Q: What does DFT-HSE06 give for lutetium oxyfluoride (LuOF) (No. 62)?
A: The unit cell volume (12 atoms) is 142.4 Å³ and the volume per atom is 11.87 Å³.

Q: What does DFT-HSE06 give for Hg$_3$Zn$_5$S$_7$Se (No. 156)?
A: The unit cell volume is 360.6 Å³ and the number of formula units Z is 1.

Q: What does r2SCAN0 give for B4NP2As (P3m1)?
A: The unit cell volume (Z = 1) is 84.94 Å³.

Task: estimate the DFT-r2SCAN result for La2Ti2SiO9 (C2/m).
Answer: unit cell volume 698.9 Å³ and number of atoms in the cell 56

Q: What does PBE+D3(BJ) give for ReSSe (No. 186)?
A: The unit cell volume (Z = 2) is 106.6 Å³ and the volume per atom is 17.77 Å³.

Q: What does AM05 give for BaMg2AgZn (I4mm)?
A: The unit cell volume is 256.2 Å³ and the number of atoms in the cell is 10.

Q: What does DFT-r2SCAN give for dicobalt germanide (Co$_2$Ge) (No. 62)?
A: The unit cell volume is 136.1 Å³, the number of atoms in the cell is 12 and the volume per atom is 11.34 Å³.

Q: What does PBE+D3(BJ) give for WTaS3Se (P3m1)?
A: The unit cell volume (Z = 1) is 112.0 Å³ and the volume per atom is 18.67 Å³.

Q: What does r2SCAN+rVV10 give for Y$_4$CICl$_4$ (No. 12)?
A: The unit cell volume (20 atoms) is 506.8 Å³.

Task: estimate the DFT-PBE result for zircon-type ScPO4 (I41/amd).
Answer: unit cell volume 258.3 Å³, number of formula units Z 4 and volume per atom 10.76 Å³

Q: What does DFT-r2SCAN give for SrPdRuO$_6$ (No. 149)?
A: The unit cell volume is 123.9 Å³ and the number of atoms in the cell is 9.

Q: What does MACE-MPA-0 (machine-learned potential) give for RuIrNi$_2$Al$_4$ (No. 166)?
A: The unit cell volume (hexagonal axes) is 310.6 Å³ and the number of formula units Z is 3.

Q: What does PET-OMat-S (machine-learned potential) give for tetragonal lanthanum dicarbide (No. 139)?
A: The unit cell volume (Z = 2) is 102.6 Å³ and the volume per atom is 17.10 Å³.

Q: What does DFT-PBE give for YSc2In3N6 (Cm)?
A: The unit cell volume (24 atoms) is 307.8 Å³.

Q: What does DFT-r2SCAN give for Ca$_2$CdO$_3$ (No. 71)?
A: The unit cell volume (Z = 2) is 161.7 Å³.

Task: estimate the r2SCAN+U result for Ni$_2$PtO$_4$ (No. 55).
Answer: unit cell volume (Z = 2) 147.7 Å³ and volume per atom 10.55 Å³

Q: What does DFT-PBEsol give for CaP2N4 (Cc)?
A: The unit cell volume is 324.4 Å³ and the number of formula units Z is 4.

Task: estimate the PET-OMAD-S (machine-learned potential) result for LuSc$_2$Ga$_2$N$_5$ (No. 166).
Answer: unit cell volume (hexagonal axes, 30 atoms) 322.6 Å³

Task: estimate the DFT-HSE06 result for stephanite (Ag$_5$SbS$_4$).
Answer: unit cell volume (40 atoms) 878.0 Å³

Task: estimate the DFT-PBEsol result for Tl$_2$HfBr$_2$I$_4$ (No. 12).
Answer: unit cell volume 647.2 Å³ and number of formula units Z 2

Q: What does r2SCAN+rVV10 give for RbKP$_3$ (No. 69)?
A: The unit cell volume (40 atoms) is 1188 Å³ and the volume per atom is 29.70 Å³.

Task: estimate the DFT-PBEsol result for UIrSi (No. 62).
Answer: unit cell volume 207.9 Å³, number of atoms in the cell 12 and volume per atom 17.32 Å³

Q: What does SevenNet-l3i5+D3(BJ) (machine-learned potential) give for MgZn$_3$O$_4$ (No. 8)?
A: The unit cell volume (16 atoms) is 193.4 Å³.

Task: estimate the DFT (LDA) result for B1 lead selenide.
Answer: unit cell volume 216.3 Å³ and number of atoms in the cell 8

Task: estimate the DFT (LDA) result for BaCuTeF (No. 129).
Answer: unit cell volume (Z = 2) 170.0 Å³

Q: What does DFT-r2SCAN give for CsKNpO$_4$ (No. 107)?
A: The unit cell volume (Z = 2) is 273.4 Å³.

Q: What does rev-vdW-DF2 give for NbW$_3$Se$_8$ (No. 44)?
A: The unit cell volume is 501.0 Å³ and the number of formula units Z is 2.

Task: estimate the MACE-MPA-0 (machine-learned potential) result for KTlHgSnTe$_4$ (No. 23).
Answer: unit cell volume (Z = 2) 579.5 Å³

Q: What does PET-OMAD-S (machine-learned potential) give for InCdBiBr$_2$Cl$_4$ (No. 5)?
A: The unit cell volume is 577.9 Å³, the number of atoms in the cell is 18 and the volume per atom is 32.10 Å³.

Q: What does HSEsol give for BaCu$_3$ (No. 166)?
A: The unit cell volume (hexagonal axes, 12 atoms) is 255.3 Å³.

Q: What does MACE-MPA-0 (machine-learned potential) give for Ba$_2$LuWO$_6$ (No. 123)?
A: The unit cell volume is 151.7 Å³ and the number of formula units Z is 1.

Q: What does DFT-r2SCAN give for CsLaS2 (R3m)?
A: The unit cell volume (hexagonal axes, Z = 3) is 395.3 Å³ and the volume per atom is 32.94 Å³.